DFT results

r2SCAN gives rhombohedral Na4U3HfN8 (R-3m) a hole mass (in the ab plane) of 48 m_e and a hole mass (along c) of 49 m_e.